formula  symmetry  case  method  workfunction [eV]
BaPd2S4  P2_1/m  (010) face, outermost layer half a plane of PdS2, subsurface BaPdS2  r²SCAN  5.1